{"compound": "rhombohedral LuLaO₃", "space_group": "R3̄", "method": "DFT (r2SCAN)", "highest lattice vibrational frequency [cm^-1]": 577, "zone-center wavenumber νLO of the highest longitudinal mode [cm^-1]": 575, "⟨ωph⟩ [cm^-1]": 274, "first-moment Debye temperature [K]": 525, "largest gap in the vibrational density of states (VDOS) [cm^-1]": 19, "vibrational energy at 0 K [meV/atom]": 50.9}
{"compound": "tetragonal Cu₃Si", "space_group": "I4/mmm", "method": "DFT (r2SCAN)", "highest lattice vibrational frequency [cm^-1]": 299, "⟨ωph⟩ [cm^-1]": 186, "first-moment Debye temperature [K]": 356, "largest gap in the vibrational density of states (VDOS) [cm^-1]": 0, "vibrational energy at 0 K [meV/atom]": 34.5, "cV(298 K) [J g⁻¹ K⁻¹]": 0.424}
{"compound": "monoclinic KHC₂O₄", "space_group": "P2₁/c", "method": "r2SCAN+rVV10", "highest lattice vibrational frequency [cm^-1]": 2388, "zone-center wavenumber νLO of the highest longitudinal mode [cm^-1]": 2388, "⟨ωph⟩ [cm^-1]": 699, "first-moment Debye temperature [K]": 1341, "largest gap in the vibrational density of states (VDOS) [cm^-1]": 433, "vibrational energy at 0 K [meV/atom]": 130.0}
{"compound": "cubic Cr₄GaCuS₈", "space_group": "F4̄3m", "method": "DFT (r2SCAN)", "highest lattice vibrational frequency [cm^-1]": 398, "⟨ωph⟩ [cm^-1]": 251, "first-moment Debye temperature [K]": 481, "largest gap in the vibrational density of states (VDOS) [cm^-1]": 0, "vibrational energy at 0 K [meV/atom]": 46.7, "cV(298 K) [J g⁻¹ K⁻¹]": 0.511}